LuV in R-3m by DFT (LDA) (remark: not the ground state) -> total spin moment per formula unit 0.00 μB
Rb2Pu3IrO12 in C2 by DFT (r2SCAN) -> total magnetic moment per formula unit 5.00 μB
platinum rhodium oxide PtRhO<sub>4</sub> in I4<sub>1</sub>md by DFT (r2SCAN) (remark: the magnetic order is undecided) -> total magnetic moment 0.86 μB per formula unit
lanthanum yttrium iridium oxide LaY<sub>5</sub>Ir<sub>2</sub>O<sub>14</sub> in C2/m by DFT (r2SCAN) (remark: another spin order may be lower) -> total magnetic moment 4.00 μB per formula unit
cesium palladium platinum germanide CsPdPtGe<sub>2</sub> in I4mm by r²SCAN+rVV10 -> net magnetic moment 0.00 μB/formula unit
Y<sub>2</sub>PaCH<sub>4</sub> in R3m by DFT (r2SCAN) -> magnetic moment 0.00 μB per formula unit
lanthanum thorium tungsten oxide La<sub>3</sub>ThW<sub>6</sub>O<sub>24</sub> in P1 by HSEsol -> magnetic moment per formula unit 0.00 μB
lead vanadium tin oxide PbV<sub>2</sub>SnO<sub>6</sub> in Fm-3m by DFT-PBEsol (remark: another spin order may be lower) -> total moment μ<sub>tot</sub> 0.63 μB per formula unit
V2OCl6 in C2/m by r²SCAN+U+rVV10 (remark: the magnetic order is undecided) -> total spin moment 2.00 μB per formula unit
Ca<sub>2</sub>YCd<sub>2</sub> intermetallic in P4/mbm by DFT (r2SCAN) -> total spin moment 0.93 μB/formula unit
titanium germanide Ti<sub>6</sub>Ge in Cmcm by DFT (r2SCAN) -> magnetic moment 0.00 μB per formula unit
Ga2 O8 Sb1 Ta1 in P2/c by DFT (r2SCAN) -> net magnetic moment per f.u. 0.00 μB
Fe<sub>3</sub>Pt<sub>8</sub> intermetallic in C2/m by AM05 (remark: another spin order may be lower) -> total spin moment per formula unit 11.27 μB
Mg3 Mn1 Se2 Te2 in R3m by PBEsol+U+SOC (remark: not the ground state) -> total spin moment 5.00 μB per formula unit
cobalt ruthenium silicide Co<sub>2</sub>RuSi<sub>2</sub> in R3m by HISS (remark: another spin order may be lower) -> net moment 2.13 μB/formula unit
calcium cobalt gold silicide CaCoAuSi<sub>2</sub> in I-4m2 by DFT (LDA) (remark: another spin order may be lower) -> total moment μ<sub>tot</sub> 0.71 μB per formula unit
iron nickel boride FeNiB<sub>2</sub> in I-4m2 by SCAN (remark: another spin order may be lower) -> total magnetic moment 1.53 μB per formula unit
zinc nickel sulfide ZnNi<sub>3</sub>S<sub>4</sub> in Pca2<sub>1</sub> by r²SCAN+rVV10 -> magnetic moment 0.00 μB per formula unit
Pd<sub>2</sub>CoIn intermetallic in P4/mmm by WC (remark: another spin order may be lower) -> magnetic moment per formula unit 1.86 μB
MnRhNiAl intermetallic in Pmmm by hybrid DFT (HSE06) (remark: another spin order may be lower) -> net magnetic moment per f.u. 5.09 μB
B1 C3 Co8 in C2/m by PBEsol+SOC (remark: another spin order may be lower) -> net magnetic moment per f.u. 2.17 μB
Nb5Si2 in P4/mbm by DFT (r2SCAN) -> magnetic moment 0.00 μB per formula unit
Pt1 S1 Se1 in F-43m by hybrid DFT (HSE06) -> net magnetic moment 0.00 μB/formula unit
cesium neptunium silver sulfide CsNpAgS<sub>3</sub> in Cmcm by hybrid DFT (HSE06) -> total magnetic moment per formula unit 3.0 μB